DFT results

crystal, space group, method, remark, result
hexagonal Co3Zn2O8, P63mc, r²SCAN+U, -, mean Bader charge (Zn) 1.41 e; mean Bader charge (Co) 1.67 e; mean Bader charge (O) -0.98 e
orthorhombic LaMgNO, Pmc21, r2SCAN meta-GGA, -, lattice constant a 3.975 Å; lattice constant b 6.017 Å; lattice constant c 5.459 Å; density 4.914 g/cm³; mean distance to the nearest neighbour 2.118 Å; mean distance from O to its 2 nearest neighbours 1.991 Å
Fm-3m ErSb(100) on Pca21 HfO2(100), -, r²SCAN+rVV10, this method failed a lab check: work of separation, work of separation 1.20 J/m²
orthorhombic YO, Fddd, r2SCAN meta-GGA, -, resistivity times mean free path along worst axis 188 ×10⁻¹⁶ Ω m²